Calculated properties

| Compound | Space group | Method | Remark | Result |
|---|---|---|---|---|
| Bi₂TaPO₈ | P2/c | SevenNet-l3i5+D3(BJ) (machine-learned potential) | - | volume of the unit cell 345.6 Å³; number of atoms in the cell 24; volume per atom 14.40 Å³ |
| ruthenium | - | PBE | - | volume of the unit cell 27.48 Å³; number of atoms in the cell 2 |
| ScInYN₃ | P3m1 | PET-OMAD-S (machine-learned potential) | - | volume of the unit cell (Z = 1) 75.79 Å³ |
| LiTiV₂O₆ | Cm | SevenNet-l3i5 (machine-learned potential) | - | volume of the unit cell (Z = 2) 222.7 Å³; volume per atom 11.13 Å³ |
| Pd₃AsS₅ | P2₁2₁2₁ | r2SCAN | - | volume of the unit cell (36 atoms) 663.8 Å³ |
| cubic CsHgCl₃ | Pm3̄m | PBEsol+D3 | - | volume of the unit cell 147.2 Å³; number of formula units Z 1 |
| Na₂Al₃F₁₁ | Cmcm | r2SCAN+rVV10 | - | volume of the unit cell (Z = 4) 748.2 Å³; volume per atom 11.69 Å³ |
| Sn4Hf3GeN8 | Pm | PET-OMat-S (machine-learned potential) | - | volume of the unit cell 265.9 Å³; number of atoms in the cell 16; volume per atom 16.62 Å³ |
| PbSb2Po4 | R-3m | r2SCAN+rVV10 | - | volume of the unit cell (hexagonal axes) 733.3 Å³; number of formula units Z 3 |
| CaSrGe | F-43m | r2SCAN | - | volume of the unit cell (Z = 4) 409.2 Å³ |
| ZrSn2S6 | C2/m | rev-vdW-DF2 | - | volume of the unit cell 415.2 Å³; number of atoms in the cell 18 |
| Mn2Ni3Zn | P-3m1 | BEEF-vdW | - | volume of the unit cell 149.5 Å³; number of formula units Z 2; volume per atom 12.46 Å³ |
| Sr2Pb | Fm-3m | r2SCAN | - | volume of the unit cell (12 atoms) 523.6 Å³ |
| MgCd₃S₂Te₂ | P3m1 | r2SCAN | - | volume of the unit cell 236.8 Å³; number of formula units Z 1; volume per atom 29.60 Å³ |
| sulvanite-type copper tantalum selenide | - | r2SCAN | - | volume of the unit cell (8 atoms) 182.2 Å³ |
| CaZn₂N₂ | P6₃/mmc | r2SCAN | - | volume of the unit cell 123.2 Å³; number of formula units Z 2; volume per atom 12.32 Å³ |
| CrSiTe3 | R-3 | r2SCAN+rVV10 | - | volume of the unit cell (hexagonal axes) 840.6 Å³; number of atoms in the cell 30; volume per atom 28.02 Å³ |
| D019 ZrNi₃ | P6₃/mmc | r2SCAN | - | volume of the unit cell 102.5 Å³; number of atoms in the cell 8 |
| MnAu₆Zn | P2₁/m | r2SCAN | - | volume of the unit cell 268.8 Å³; number of atoms in the cell 16 |
| LuNiP | P63/mmc | r2SCAN | - | volume of the unit cell 190.4 Å³; number of atoms in the cell 12 |
| Ce₃Al | P6₃/mmc | HSE06+D3 | - | volume of the unit cell 220.2 Å³; number of formula units Z 2; volume per atom 27.53 Å³ |
| H₆O₂ICl | R3m | optB88-vdW | doubtful: it relaxed to a cell whose proportions differ from the given one's by over 8% | volume of the unit cell (hexagonal axes, Z = 3) 383.5 Å³ |
| Mg2In2BrCl5 | I4/mmm | GAM | - | volume of the unit cell 539.4 Å³; number of atoms in the cell 20 |
| cobalt(II) bromide | P3̄m1 | r2SCAN+rVV10 | - | volume of the unit cell 72.60 Å³; number of atoms in the cell 3; volume per atom 24.20 Å³ |